| Crystal | Space group | Functional | Remark | Result |
|---|---|---|---|---|
| Cs2PbF2Cl2 | I4/mmm | PBEsol | - | cell volume (14 atoms) 407.3 Å³ |
| NbRuPd | P63/mmc, #194 | HISS+SOC | - | cell volume 90.55 Å³; number of formula units Z 2 |
| lithium orthoniobate (Li3NbO4) | I4/mmm, #139 | r2SCAN+D3(BJ) | - | cell volume (Z = 2) 139.5 Å³ |
| MnFeCoAl | F-43m, #216 | r2SCAN | - | cell volume (Z = 4) 190.9 Å³ |
| Ti2Nb2CN3 | I4/mmm | PET-MAD-S 1.6 (machine-learned potential) | - | cell volume (Z = 2) 166.0 Å³ |
| TiVGe2Si2 | C2, #5 | r2SCAN+rVV10+SOC | - | cell volume 168.7 Å³; number of formula units Z 2 |
| Al3Si3O3N5 | P-6, #174 | r2SCAN | - | cell volume (Z = 1) 154.6 Å³ |
| PdTeSe | P3m1, #156 | PBEsol | - | cell volume (3 atoms) 64.13 Å³ |
| Pb2Pd3Ge | R-3m, #166 | r2SCAN | - | cell volume (hexagonal axes, Z = 3) 344.6 Å³; volume per atom 19.14 Å³ |
| CaMg2AgAu4 | R-3m, #166 | r2SCAN | - | cell volume (hexagonal axes, Z = 3) 473.5 Å³ |
| CaSi6N8 | Imm2, #44 | PBEsol | - | cell volume (Z = 2) 352.6 Å³ |
| CoPtGe | F-43m, #216 | LDA | - | cell volume 172.7 Å³; number of atoms in the cell 12; volume per atom 14.39 Å³ |
| CuAu-ordered GaAlAs2 | - | SCAN | - | cell volume (4 atoms) 91.36 Å³ |
| Cu3Au-type Cu3Pt | - | r2SCAN | - | cell volume 50.19 Å³; number of atoms in the cell 4 |
| KCaHf2O6 | Cmmm, #65 | PBEsol | - | cell volume (20 atoms) 269.6 Å³ |
| KNi2S3 | R-3m, #166 | r2SCAN | - | cell volume (hexagonal axes) 729.0 Å³; number of formula units Z 6 |
| Ir3Cu5 | P4mm, #99 | SevenNet-l3i5 (machine-learned potential) | - | cell volume 106.2 Å³; number of formula units Z 1 |
| CdRhH6 | R-3 | SevenNet-0 (machine-learned potential) | doubtful: it relaxed to a cell whose proportions differ from the given one's by over 8% | cell volume (hexagonal axes) 206.0 Å³; number of atoms in the cell 24; volume per atom 8.581 Å³ |
| ZnCd5S6 | P31m, #157 | Stillinger-Weber (force field) | - | cell volume 287.3 Å³; number of atoms in the cell 12; volume per atom 23.94 Å³ |
| GaAl3AsP2Bi | Cm, #8 | PET-OMAD-S (machine-learned potential) | - | cell volume 375.1 Å³; number of atoms in the cell 16 |
| ScC3Bi4 | P3, #143 | r2SCAN+rVV10 | - | cell volume (80 atoms) 1863 Å³ |
| Ba2CaHfZr2O9 | Amm2 | SevenNet-l3i5 (machine-learned potential) | - | cell volume 448.4 Å³; number of formula units Z 2 |
| PrPd4Ag | F-43m, #216 | r2SCAN | - | cell volume 435.6 Å³; number of formula units Z 4 |
| TaTi2O6 | P42/mnm, #136 | r2SCAN | - | cell volume (18 atoms) 197.5 Å³ |
| germanium(IV) nitride (Ge3N4) | I-43d, #220 | SevenNet-0 (machine-learned potential) | - | cell volume (Z = 4) 324.4 Å³ |
| rhombohedral lanthanum orthoferrite | - | r2SCAN+rVV10 | - | cell volume (hexagonal axes, Z = 6) 359.1 Å³ |
| Ca4N2HI | R-3m, #166 | r2SCAN | - | cell volume (hexagonal axes, 24 atoms) 463.7 Å³ |
| InGeP | R3m, #160 | PBEsol | - | cell volume (hexagonal axes) 198.3 Å³; number of formula units Z 3; volume per atom 22.03 Å³ |
| Ba2MgO3 | P-3m1 | rigid-ion Morse (force field) | - | cell volume (Z = 1) 98.09 Å³ |
| V4MoAl | P4/mmm, #123 | r2SCAN | - | cell volume 83.39 Å³; number of formula units Z 1 |
| Ba2CdSb2 | Cmc21, #36 | WC | - | cell volume 726.2 Å³; number of atoms in the cell 20 |
| HfPd2O6 | P-31m, #162 | HSE06 | - | cell volume 98.92 Å³; number of atoms in the cell 9 |